DFT results

## FeGe2O7Tm (C2/m, no. 12)
PBE+U results
unit-cell volume: 559.2 Å³
number of formula units Z: 4

## TbZrVO6 (Pc)
r2SCAN results
unit-cell volume (72 atoms): 849.6 Å³
volume per atom: 11.80 Å³

## HgLi2S3SiTe (Cm, no. 8)
r2SCAN results
unit-cell volume: 366.2 Å³
number of formula units Z: 2

## As2Ta3 (P4/m, no. 83)
SevenNet-l3i5 (machine-learned potential) results
unit-cell volume (20 atoms): 347.7 Å³

## AgCd2InS4 (Cm)
r2SCAN+rVV10 results
unit-cell volume (16 atoms): 394.4 Å³
volume per atom: 24.65 Å³

## Ag4CaPd (F-43m, no. 216)
vdW-DF2 results
unit-cell volume: 522.0 Å³
number of atoms in the cell: 24

## Be2PbSb4Sn (I-4, no. 82)
PBEsol results
unit-cell volume (Z = 2): 449.3 Å³

## CrGe3La (P63/mmc, no. 194)
PBEsol results
unit-cell volume: 183.7 Å³
number of formula units Z: 2
volume per atom: 18.37 Å³